Calculated properties

Within PBEsol, NbZn2 in I4/mmm is found to have a conventional cell volume (Z = 2) of 88.97 Å³. AlCu4Ga3Se8 in P-4 was studied in r2SCAN, where its unit cell volume equals 348.2 Å³, its number of formula units Z equals 1 and its volume per atom equals 21.76 Å³. Within r²SCAN+rVV10, AlCu2InTe4 in I-4 is found to have a unit cell volume of 454.2 Å³ and a number of formula units Z of 2. Within PBEsol, Co3Cu3W2 in Amm2 is found to have a cell volume V (16 atoms) of 188.9 Å³. Within vdW-DF3-opt2, Se8SnTa2W in P3m1 is found to have a cell volume V of 269.9 Å³ and a number of formula units Z of 1. Within optB88-vdW, TaVPt2Al2 in P-4m2 is found to have a unit cell volume (Z = 1) of 106.9 Å³ and a volume per atom of 17.82 Å³. Th2S3-type O3Ti2 was studied in MACE-MPA-0 (machine-learned potential), where its unit cell volume equals 182.9 Å³ and its number of atoms in the cell equals 20. Within EAM (force field), TaTi in P4/mmm is found to have a unit-cell volume of 143.1 Å³, a number of formula units Z of 4 and a volume per atom of 17.88 Å³. Within PBE, InP is found to have a unit cell volume (Z = 4) of 210.3 Å³. Within PBEsol, AgZnZr2 in P4/mmm is found to have a unit-cell volume of 73.81 Å³ and a number of formula units Z of 1. Within r²SCAN+D4, AlInMgSe4 in I-4 is found to have a cell volume of 378.4 Å³ and a number of atoms in the cell of 14. Within PET-OMat-S (machine-learned potential), Co2Ag3Al in P2/m is found to have a unit cell volume (Z = 1) of 89.15 Å³. Ni8O9 in C2/m was studied in r²SCAN+U, where its conventional cell volume equals 322.3 Å³ and its number of formula units Z equals 2. Al5As2P3 in Imm2 was studied in PBEsol, where its unit cell volume equals 428.1 Å³ and its number of formula units Z equals 2. Within r²SCAN+rVV10, BrZr in P-6m2 is found to have a cell volume V of 196.6 Å³ and a number of formula units Z of 4. tetragonal O3SnSr in I4/mcm was studied in PET-OMat-S (machine-learned potential), where its volume of the conventional unit cell equals 275.2 Å³ and its number of atoms in the cell equals 20. AlAs2Tl in P-4m2 was studied in r²SCAN+rVV10, where its conventional cell volume (Z = 1) equals 104.2 Å³. Mg3HfIr8 in P3m1 was studied in MACE-MPA-0 (machine-learned potential), where its volume of the unit cell equals 196.5 Å³ and its number of formula units Z equals 1. Within HSE06, Ru5Ta in Amm2 is found to have a cell volume (Z = 2) of 167.6 Å³. Within RPBE, omeiite (As2Os) is found to have a volume of the conventional unit cell (6 atoms) of 106.0 Å³. Li2BaCaH6 in Fm-3m was studied in MACE-MPA-0 (machine-learned potential), where its cell volume V equals 458.9 Å³, its number of formula units Z equals 4 and its volume per atom equals 11.47 Å³. Within r2SCAN, Rb2Ag4S3 in C2/m is found to have a unit cell volume (36 atoms) of 874.8 Å³. HfO6SnSr2 in I4/m was studied in LDA, where its unit-cell volume equals 260.8 Å³ and its number of formula units Z equals 2. Fe7NiPt8 in Cmmm was studied in PBEsol, where its volume of the conventional unit cell equals 426.6 Å³ and its number of atoms in the cell equals 32.